Computed values

Formula  Space group  Method  Volume-normalised absorption cross-section of a small spherical particle in water over 400–700 nm [μm²/μm³]  Volume-normalised absorption cross-section of a small spherical particle in water over 700–1350 nm [μm²/μm³]
LaNiCuZn  R3m  r2SCAN  20  5.1
hexagonal CaMg2Ga6  P6/mmm  r2SCAN  13  3.5
Zr3Pt2AuAl3  P-62m  r2SCAN  14  3.9
Mg4Ir3Zn  I4/mmm  r2SCAN  20  3.9
Cu2HgSnTe4  I-42m  r2SCAN+rVV10  9.9  4.5
BaPt4In  F-43m  r2SCAN  12  4.7
tetragonal ScNiRhSi3  I4/mmm  r2SCAN  15  5.3
Mn2Co2NiIrAl2  P-4m2  r2SCAN  11  5.7
tetragonal Y2Pt3ZnAl4  P-4m2  r2SCAN  28  4.6
orthorhombic LaAg2Al  Pnma  r2SCAN  20  4.5
tetragonal VCoAl5  P4/mmm  r2SCAN  13  4.6
tetragonal Ti8NiRh3  P4/mmm  r2SCAN  13  4.0